At the r²SCAN level, the (100) surface of BaPtAuBi2 (P21/m) (10.0 Å film) shows a calculated bandgap of 0.00 eV.